Simulation summary

Calculations on hexagonal YPdP (P6₃/mmc, #194) with r2SCAN yield an interband ε2 (3 eV) of 9.5 and an interband ε2 (5 eV) of 8.3.